{"compound": "Ti3GaB", "space_group": "#221", "method": "hybrid DFT (HSE06)", "lowest optical phonon frequency at Γ (imaginary shown as negative) [cm-1]": 156.7}
{"compound": "MgHgCd2Se4", "space_group": "#121", "system": "at 300 K", "method": "r2SCAN+rVV10", "lattice thermal conductivity (κ_l) along [100] [W/mK]": 1.4, "lattice thermal conductivity along the b axis [W/mK]": 1.4, "LTC along the c-axis [W/mK]": 1.3}
{"compound": "ZnSb2", "space_group": "#14", "method": "hybrid DFT (HSE06)", "calculated smallest direct gap [eV]": 0.90, "calculated energy gap including spin-orbit interaction [eV]": 0.80, "calculated smallest direct gap including spin–orbit coupling (SOC) [eV]": 0.80}
{"compound": "Ti2PtIn", "space_group": "#123", "method": "DFT (r2SCAN)", "Néel temperature [K]": 166, "molecular-field ordering temperature [K]": 344, "bandwidth of the spin-wave dispersion [meV]": 470}